PBEsol predicts that AgBr$_2$Cl$_2$Cs$_2$Li [No. 25] has a conventional cell volume of 248.8 Å³, a number of formula units Z of 1 and a volume per atom of 31.10 Å³.